* monoclinic CdAsSe$_{2}$Cl (space group C2/m): r2SCAN+rVV10 energy above the ground-state hull 51 meV per atom, cohesive energy 2.81 eV atom⁻¹, density 5.06 g cm⁻³
* hexagonal TaB$_{2}$(10-11) covered by cubic LaS(100), fit 2: r2SCAN+rVV10 ideal work of separation (W$_{sep}$) 1.74 J/m², shortest film–substrate distance 2.76 angstrom, work function of LaS minus that of TaB$_{2}$ -2.47 eV
* tetragonal ordered SrTa$_{0.5}$Nb$_{0.5}$NO$_{2}$ (space group P4cc), at p = 2.5 GPa: DD-RSH-CAM calculated energy band gap 3.29 eV
* CaPbIn2O6 (space group R3): r²SCAN energy above the ground-state hull 25 meV per atom, cohesive energy 4.56 eV atom⁻¹, density 7.04 g cm⁻³, spin-orbit-corrected formation energy per atom -1.856 eV atom⁻¹
* orthorhombic intermetallic Nb$_{11}$W(001) surface (space group Immm), film 9.8 angstroms in thickness: GGA-PBEsol surface energy γ 2.63 J/m²
* C$_{49}$-TiSi$_{2}$ contact to InP(110): r2SCAN with HSE06 band edges (remark: this method failed a lab check: a barrier's change between two contacts on one III–V crystal; this method failed a lab check: a barrier's change between two nitrides or other such compounds on Si or Ge) Schottky barrier Φ$_{n}$ 0.42 eV, Schottky barrier Φ$_{p}$ 0.91 eV
* tetragonal ordered ZrTiGe$_{0.5}$Si$_{0.5}$ (space group P4mm): SOGGA calculated energy band gap 0.00 eV
* tetragonal intermetallic MnFeAl$_{4}$ (space group P4/mmm): r²SCAN log-log slope of magnetic moment versus volume 2.40, bulk modulus 114 GPa